DFT results

Calculations on Mg2Cl3Br [P-6m2] with DFT (r2SCAN) yield a volume of the unit cell of 160.3 Å³ and a number of formula units Z of 1.
Calculations on MgHgIn$_{2}$ [P4/mmm, No. 123] with r2SCAN+rVV10 yield a cell volume of 91.40 Å³, a number of formula units Z of 1 and a volume per atom of 22.85 Å³.
With r2SCANh, we obtain for Cs$_{7}$Li$_{4}$TlTa$_{4}$O$_{16}$ [P1, No. 1] a unit cell volume (Z = 1) of 648.3 Å³ and a volume per atom of 20.26 Å³.
Calculations on Ta$_{3}$Mo$_{3}$Ge$_{2}$Si [P$\bar{6}$2m, No. 189] with r2SCAN+SOC yield a unit cell volume (Z = 1) of 140.5 Å³.
Calculations on Ca$_{2}$LaYAl$_{4}$Si$_{4}$ [C2/m, No. 12] with DFT (r2SCAN) yield a cell volume V (24 atoms) of 528.6 Å³.
Calculations on MgZnGe$_{2}$As$_{4}$ [Pc, No. 7] with SG4 yield a unit cell volume of 374.5 Å³ and a number of formula units Z of 2.
Calculations on HgHfO$_{3}$ [R$\bar{3}$c, No. 167] with DFT (PBE) yield a unit-cell volume (hexagonal axes) of 395.9 Å³ and a number of atoms in the cell of 30.
Calculations on Hf$_{2}$NbN$_{3}$ [Cmmm, No. 65] with DFT (PBEsol) yield a cell volume V of 265.6 Å³ and a number of atoms in the cell of 24.
With DFT (r2SCAN), we obtain for YInN2 [P21/m] a volume of the unit cell of 219.5 Å³ and a number of formula units Z of 4.
Calculations on mixed-valence perovskite CsAuBr3 with DFT (r2SCAN) yield a volume of the conventional unit cell of 698.4 Å³ and a number of atoms in the cell of 20.
Calculations on Ti$_{4}$TaAl$_{5}$ [P2/m, No. 10] with EAM (force field) yield a volume of the unit cell (10 atoms) of 175.0 Å³.
Calculations on AgZn$_{5}$ [P4/mmm, No. 123] with HSE12s yield a cell volume V of 93.77 Å³ and a number of formula units Z of 1.